First-principles data

r2SCAN gives Na₂B₆Se₃ (#167) a cell volume V (hexagonal axes, 66 atoms) of 1065 Å³. PET-OMat-S (machine-learned potential) predicts that HfCs₂Br₂I₄ (#12) has a cell volume V of 824.1 Å³ and a number of atoms in the cell of 18. r2SCAN0 predicts that AgIO₃ (#29) has a cell volume V (Z = 8) of 626.4 Å³. r2SCAN+U predicts that Magnéli phase Ti6O11 (P-1) has a cell volume V (34 atoms) of 362.4 Å³. r2SCAN+rVV10 gives Tl3PaTe4 (I-43m) a cell volume V of 566.6 Å³, a number of formula units Z of 2 and a volume per atom of 35.41 Å³. r2SCAN gives LiLaTi2O6 (Cmmm) a cell volume V of 470.0 Å³ and a number of atoms in the cell of 40. r2SCAN+rVV10 gives RhRbS₂ (#166) a cell volume V (hexagonal axes) of 249.0 Å³, a number of formula units Z of 3 and a volume per atom of 20.75 Å³. PET-OMat-S (machine-learned potential) predicts that CuFeNb₃ (#69) has a cell volume V of 647.3 Å³ and a number of atoms in the cell of 40.